Computed values

formula	space group	method	result
LaCu2SnSb	P4/nmm	DFT (r2SCAN)	principal EFG component V_zz at the La site 3.89 ×10²¹ V/m²; η_Q(La) 0.00; magnitude of the La quadrupole coupling constant 19.4 MHz; highest-frequency La NQR line 4.15 MHz; principal EFG component V_zz at the Sn site -18.9 ×10²¹ V/m²; η_Q(Sn) 0.00
C₁₈H₁₇ClFNOS	P2₁, #4	r2SCAN+rVV10	principal EFG component V_zz at the Cl site 35.8 ×10²¹ V/m²; η_Q(Cl) 0.11; magnitude of the Cl quadrupole coupling constant 70.8 MHz; highest-frequency Cl NQR line 35.5 MHz; principal EFG component V_zz at the F site 27.8 ×10²¹ V/m²; η_Q(F) 0.17
Mg3Ir5B2	P4/mbm	DFT (r2SCAN)	principal EFG component V_zz at the B site 0.42 ×10²¹ V/m²; magnitude of the B quadrupole coupling constant 0.414 MHz; highest-frequency B NQR line 0.207 MHz
As1 Te1 Y2	P6₃/mmc, #194	r2SCAN+rVV10	principal EFG component V_zz at the Te site 3.79 ×10²¹ V/m²; η_Q(Te) 0.00
C15H9F5N2O	P-1	r2SCAN+rVV10	principal EFG component V_zz at the O site 16.8 ×10²¹ V/m²; η_Q(O) 0.62; magnitude of the O quadrupole coupling constant 10.4 MHz; highest-frequency O NQR line 2.94 MHz
N1 S1 Y2	P6₃/mmc, #194	DFT (r2SCAN)	principal EFG component V_zz at the S site 2.74 ×10²¹ V/m²; η_Q(S) 0.00; magnitude of the S quadrupole coupling constant 4.60 MHz; highest-frequency S NQR line 2.30 MHz
Sr3Zn2Sn3	Cmcm	DFT (r2SCAN)	principal EFG component V_zz at the Zn site -1.50 ×10²¹ V/m²; η_Q(Zn) 0.31; magnitude of the Zn quadrupole coupling constant 4.42 MHz; highest-frequency Zn NQR line 1.30 MHz
Fe1 Ir1 Ni1 Rh1	Pmm2, #25	DFT (r2SCAN)	principal EFG component V_zz at the Rh site 2.65 ×10²¹ V/m²